{"compound": "ordered In1.5Ga0.5O3", "space_group": "R-3, #148", "method": "DFT-r2SCAN", "largest acousto-optic figure of merit for longitudinal sound [10⁻¹⁵ s³/kg]": 2.66, "largest Brillouin figure n⁷p²/ρv [10⁻⁹ m² s/kg]": 126.9, "change of the mean refractive index with pressure [10⁻³ per GPa]": -4.36, "largest stress-optic coefficient [per TPa]": 3.96}